First-principles data

According to r²SCAN, radium silver oxide (Ra2AgO3) (#2) has a unit cell volume of 242.5 Å³ and a number of formula units Z of 2. According to r²SCAN+U, francium iron chloride (FrFe2Cl7) (#11) has a unit cell volume (20 atoms) of 560.4 Å³. At the PET-MAD-S 1.6 (machine-learned potential) level, AlAs2Ga3N2 (#6) shows a unit cell volume (8 atoms) of 131.1 Å³. According to r²SCAN, the La-Ru-Zn compound La4RuZn (#216) has a unit cell volume of 2752 Å³ and a number of atoms in the cell of 96.